## Ca3Cu2Ge3 (space group Cmcm)
r²SCAN results
bulk modulus: 64 GPa

## Ni4Be3Si (space group R-3m)
r²SCAN results
bulk modulus: 204 GPa